At the GFN1-xTB (tight binding) level, CSi7 in P3m1, no. 156 shows a conventional cell volume (8 atoms) of 154.2 Å³.
According to optB88-vdW, SnGeSSe in Pmc21 has a conventional cell volume of 209.6 Å³, a number of formula units Z of 2 and a volume per atom of 26.20 Å³.
According to DFT (PBE), SnC in Fm-3m has a conventional cell volume of 111.0 Å³, a number of atoms in the cell of 8 and a volume per atom of 13.88 Å³.
At the r²SCAN+rVV10 level, RhCuGa2 in P21, no. 4 shows a conventional cell volume of 108.6 Å³, a number of formula units Z of 2 and a volume per atom of 13.57 Å³.
At the r²SCAN+rVV10 level, Er2NiRhSb2 in P-4m2, no. 115 shows a conventional cell volume (Z = 1) of 128.6 Å³.
According to DFT (PBEsol), ZrO2 in P42/nmc has a conventional cell volume (Z = 2) of 66.06 Å³.
At the DFT (PBEsol) level, Sr3Zn4Si2 in C2/m, no. 12 shows a conventional cell volume of 421.6 Å³ and a number of atoms in the cell of 18.
According to ADP (force field), copper has a conventional cell volume of 47.24 Å³, a number of atoms in the cell of 4 and a volume per atom of 11.81 Å³.
According to PBE+D4, TlGaP2 in R3m, no. 160 has a conventional cell volume (hexagonal axes) of 285.2 Å³ and a number of formula units Z of 3.
According to r²SCAN+rVV10, Ti3Sn7O20 in Cmmm, no. 65 has a conventional cell volume (Z = 2) of 690.6 Å³.
According to r2SCAN meta-GGA, MoCoB4 in P-6m2, no. 187 has a conventional cell volume (6 atoms) of 51.78 Å³ and a volume per atom of 8.630 Å³.
At the r²SCAN+D3(BJ) level, HfSnS2Se2 in P2/m, no. 10 shows a conventional cell volume (6 atoms) of 147.1 Å³.
At the r²SCAN-L level, Sc2SnSe in R-3m, no. 166 (remark: doubtful: it relaxed to a cell whose proportions differ from the given one's by over 8%) shows a conventional cell volume (hexagonal axes) of 275.5 Å³ and a number of formula units Z of 3.
At the DFT (PBEsol) level, CuZnOS in P3m1, no. 156 shows a conventional cell volume (4 atoms) of 56.64 Å³.
At the PET-OMAD-S (machine-learned potential) level, WTeO6 in R-3, no. 148 shows a conventional cell volume (hexagonal axes, Z = 3) of 298.1 Å³.
According to r2SCAN meta-GGA, Pt4Pd3 in Immm, no. 71 has a conventional cell volume (14 atoms) of 211.4 Å³.
At the r2SCAN meta-GGA level, La3Lu3Bi2O6 in Cm, no. 8 shows a conventional cell volume of 558.1 Å³ and a number of atoms in the cell of 28.
According to r2SCAN meta-GGA, Ca3La3As2PS3 in Cm has a conventional cell volume of 638.5 Å³, a number of atoms in the cell of 24 and a volume per atom of 26.60 Å³.
At the r2SCAN meta-GGA level, tetragonal silver indium selenide shows a conventional cell volume (Z = 4) of 449.1 Å³.
At the r²SCAN+rVV10 level, Rb2TiTe2Se in Cmc21 shows a conventional cell volume of 897.8 Å³ and a number of formula units Z of 4.
At the PET-OMat-S (machine-learned potential) level, Pd5Cu2Sb in I4/mmm, no. 139 shows a conventional cell volume of 241.0 Å³ and a number of atoms in the cell of 16.
According to r²SCAN+rVV10, KNa2Sc4Cu5Sn5 in P3m1 has a conventional cell volume (17 atoms) of 400.5 Å³.
According to HSE06+D3, LiCd2InTe4 in I-42m, no. 121 has a conventional cell volume (16 atoms) of 513.4 Å³ and a volume per atom of 32.09 Å³.
According to r2SCAN meta-GGA, BaHf(BO3)2 in R-3, no. 148 has a conventional cell volume (hexagonal axes) of 390.6 Å³ and a number of atoms in the cell of 30.